{"compound": "LiSr2CuO4", "space_group": "#123", "method": "SevenNet-0 (machine-learned potential)", "cell volume (8 atoms) [Å³]": 108.4}
{"compound": "Ni5AuSn2", "space_group": "#38", "method": "PET-OMat-S (machine-learned potential)", "cell volume (Z = 2) [Å³]": 223.0, "volume per atom [Å³]": 13.94}